Compound  Symmetry  expt.  Method  E_coh (SOC) [eV/atom]
K2ZrWN4  I-4  -  r2SCAN  5.24
α-tungstic oxide  P4/nmm  WO3 (P21/c): cohesive energy = 2439.8 kJ/mol (enthalpy of atomisation at 298.15 K)  r2SCAN  6.32